Within PET-OMat-S (machine-learned potential), Fe₂CoNi₅ in P2/m is found to have a conventional cell volume of 88.10 Å³ and a number of atoms in the cell of 8. TiNbGe₂Si₂ in F222 was studied in HSE06, where its cell volume (24 atoms) equals 359.5 Å³.